Computed values

## double perovskite barium indium tantalate
r²SCAN results
calculated band gap: 4.80 eV

## Cr₂F₆Rb in I4̄m2
r2SCAN+U results
density: 3.80 g/cm³